r²SCAN+rVV10 predicts that the (010) surface of BaMg2Se3 [Immm] (ending in BaMg2Se3 over BaMg2Se3, from the bulk band edges) has a surface ionization potential (IP) of 5.04 eV.
DFT-r2SCAN gives Ac2Mg6Si3 [P-62m, no. 189] a real part of the relative permittivity at 633 nm of 11 and an imaginary part of the relative permittivity at 633 nm of 36.
the Bethe-Salpeter equation (on r²SCAN's bands) predicts that NaSbO2 [Pca21] (gap: G0W0) has a BSE binding energy of the lowest singlet exciton of 0.828 eV, a first bright exciton energy above S_1 of 0.000 meV, an offset above S_1 of the lowest singlet exciton that is not optically dark of 0.000 meV, a total oscillator strength of the lowest bright exciton of 2.34 per nm³, a lowest bright exciton oscillator strength for optimally polarised light of 7.0 per nm³ and an exciton singlet–triplet splitting of 467.7 meV.
HSEsol predicts that WMo2VTe8 [P3m1, no. 156] has a computed widest gap in the density of states around E_F of 0.467 eV, a computed E_LUMO − E_HOMO of 0.467 eV and a largest atomic spin magnetic moment of 1.451 μB.
DFT-PBEsol gives Ba2LiAg3Al4 [P-4m2, no. 115] (at the lattice parameters of Ba2LiAg3Sn4) an optical reflectivity at a wavelength of 589 nm of 66.59 %, an index of refraction at 589 nm of 1.423, an optical extinction coefficient at a wavelength of 589 nm of 3.342, an index of refraction at 193 nm of 0.662 and an optical extinction coefficient at a wavelength of 193 nm of 1.401.
r²SCAN+rVV10 shifted to the HSE06 gap predicts that Rb3La2SmTe6 [C2/m] (remark: 4f levels left out) has a computed absorption onset energy minus bandgap of 0.60 eV, an absorption threshold for vertical transitions at α = 10 μm⁻¹ of 2.85 eV, a direct absorption coefficient at 589 nm of 0.00 per μm and an ideal solar cell efficiency η (thickness L = 0.5 μm, direct absorption) of 6.3 %.
DFT-r2SCAN gives Na2LiBe2F7 [P-421m] (remark: without LO-TO splitting) a highest Γ-point phonon frequency of 929 cm⁻¹.
MACE-MPA-0 (machine-learned potential) gives Ti2NbGe2 [P4/mbm, no. 127] an elastic stiffness c44 of 95.48 GPa, a ν (Hill average) of 0.258, a speed of sound (longitudinal, polycrystalline) of 6.371 km s⁻¹, a S-wave velocity of the polycrystalline material of 3.637 km s⁻¹ and an elastic Debye temperature θ_D of 476.1 K.
HISS gives MnPbAl2 [I4/mmm] a min. optical phonon freq. at Γ (imag. as negative) of 50.46 cm⁻¹.
r²SCAN+SOC gives Be2Zn3CdSe2Te4 [C2, no. 5] (uniaxial [100] strain of +2%, laterally clamped) a computed band gap of 1.53 eV.
r²SCAN+D3(BJ) predicts that GaSF [R3m, no. 160] (at 2 gigapascals) has a computed band gap of 3.94 eV.
HSE06+SOC gives tantalum nitride [P-62m, no. 189] a S_undoped(300 K) with DOS scattering of 5 μV/K, a S_undoped(600 K) with DOS scattering of 10 μV/K and a S_undoped(900 K) with DOS scattering of 14 μV/K.
DFT-PBEsol predicts that CmNi2 [Fd-3m, no. 227] (remark: without LO-TO splitting) has a highest Γ-point phonon frequency of 280 cm⁻¹.
r²SCAN+rVV10 and r²SCAN predicts that WMo2S6 [P3m1, no. 156] has a strongest IR peak position of 384 cm⁻¹, an I_IR of the strongest band of 38.8 km/mol, a total infrared intensity of 93.5 km/mol and a highest polar LO phonon frequency of 473 cm⁻¹.
r²SCAN+rVV10 shifted to the HSE06 gap predicts that Ag4IBr2Cl [I-42m, no. 121] has a static index of refraction (electronic only) of 2.01, an ion-clamped dielectric constant of 4.02, an index of refraction at 589 nm of 2.11, a long-wavelength Δn of 0.023, a birefringence Δn at 589 nm of 0.024 and an absorption threshold for vertical transitions at α = 1 μm⁻¹ of 2.48 eV.
DFT-HSE06 gives a magnesium dopant on a hafnium site complexed with interstitial hydrogen (Mg_Hf–H_i) in ordered Hf0.5Zr0.5O2 [Pc, no. 7] (ordered alloy) (remark: the host may rearrange around Mg_Hf(0)) an association energy (neutral pair from neutral constituents, > 0 is attractive) of 4.84 eV.